Simulation summary

LDA run on zinc-blende beryllium selenide finished: cell volume = 131.8 Å³, number of atoms in the cell = 8, volume per atom = 16.48 Å³
PBEsol run on ZrAg2Rb2Se4 in C222, no. 21 finished: cell volume V = 520.2 Å³, number of formula units Z = 2
MS2 run on ScK2H5 in P4/mmm, no. 123 finished: unit-cell volume = 155.7 Å³, number of formula units Z = 1
PBEsol run on zinc-blende mercury selenide in F-43m, no. 216 finished: volume of the unit cell = 232.0 Å³, number of atoms in the cell = 8, volume per atom = 29.00 Å³
rVV10 run on Hf2PS2 in R-3m, no. 166 finished: volume of the unit cell (hexagonal axes) = 313.0 Å³, number of formula units Z = 3, volume per atom = 20.87 Å³
r2SCAN+U+rVV10 run on AgMnCl3 in Pm-3m finished: cell volume V = 117.0 Å³, number of formula units Z = 1, volume per atom = 23.39 Å³
PBE run on ordered Hf0.125Zr0.875N in C2/m, no. 12 finished: unit cell volume = 388.7 Å³, number of atoms in the cell = 32, volume per atom = 12.15 Å³
PBEsol run on Sn5SSe2Te2 in R3m, no. 160 finished: cell volume (hexagonal axes) = 825.6 Å³, number of atoms in the cell = 30
HSE06 run on ScInSiO5 in Pnma finished: unit cell volume (Z = 4) = 339.5 Å³, volume per atom = 10.61 Å³
LDA run on ordered In0.5Ga0.5As in P3m1, no. 156 finished: volume of the conventional unit cell (4 atoms) = 99.00 Å³, volume per atom = 24.75 Å³
HSE12s run on YLaSeTe in R3m, no. 160 finished: unit-cell volume (hexagonal axes) = 342.7 Å³, number of atoms in the cell = 12
r2SCAN run on Lu2CoBe2B6 in Cmmm finished: unit cell volume (Z = 2) = 209.9 Å³
PBE run on fluorite-type strontium chloride finished: cell volume = 349.9 Å³, number of formula units Z = 4
SevenNet-0 (machine-learned potential) run on SnGe in P3m1, no. 156 finished: conventional cell volume = 180.5 Å³, number of formula units Z = 3
PBE run on BaCu2Si2 in I4/mmm finished: cell volume V (10 atoms) = 190.6 Å³
PBEsol run on Si4GeC3 in P-43m, no. 215 finished: unit cell volume = 101.4 Å³, number of atoms in the cell = 8
r2SCAN run on La2SbO5F in P21/c, no. 14 finished: cell volume V = 487.1 Å³, number of formula units Z = 4
r2SCAN run on Fe3V4Sc2C3 in C2/c, no. 15 finished: unit-cell volume = 587.0 Å³, number of atoms in the cell = 48, volume per atom = 12.23 Å³
vdW-DF-cx run on BiBaSb in P21/m, no. 11 finished: volume of the conventional unit cell = 208.9 Å³, number of formula units Z = 2, volume per atom = 34.81 Å³
r2SCAN run on GaMn2Si in I4/mmm, no. 139 finished: unit-cell volume (8 atoms) = 104.9 Å³
HISS run on TiZn2GeO6 in R3, no. 146 finished: conventional cell volume (hexagonal axes, Z = 3) = 289.5 Å³, volume per atom = 9.649 Å³
HSE06 run on CsO3Cl in R3m, no. 160 finished: unit cell volume (hexagonal axes, 15 atoms) = 309.7 Å³
HSE06+D3 run on Ag2MgGeTe4 in I-4 finished: conventional cell volume = 484.3 Å³, number of formula units Z = 2, volume per atom = 30.27 Å³
PBEsol run on B-tantala finished: volume of the conventional unit cell (28 atoms) = 335.9 Å³
r2SCAN run on PrBi in Fm-3m finished: cell volume V (8 atoms) = 281.9 Å³, volume per atom = 35.24 Å³
r2SCAN run on RbTa3O6(TeO3)2 in Pbcm finished: unit cell volume = 1046 Å³, number of formula units Z = 4
r2SCAN run on B1 hafnium nitride finished: unit cell volume = 91.82 Å³, number of formula units Z = 4, volume per atom = 11.48 Å³
r2SCAN+rVV10 run on Bi2Pb2Te5 in P-3m1, no. 164 finished: conventional cell volume (18 atoms) = 612.0 Å³
r2SCAN run on Mn2V6Ti in C2/m, no. 12 finished: volume of the unit cell = 231.1 Å³, number of atoms in the cell = 18
r2SCAN run on BiMnSr2O6 in C2/m, no. 12 finished: cell volume V (20 atoms) = 263.7 Å³
r2SCAN run on lead sulfite (PbSO3) in Pnma, no. 62 finished: volume of the unit cell (Z = 4) = 296.8 Å³
r2SCAN run on AlGa4InN6 in P3m1, no. 156 finished: volume of the conventional unit cell = 143.1 Å³, number of atoms in the cell = 12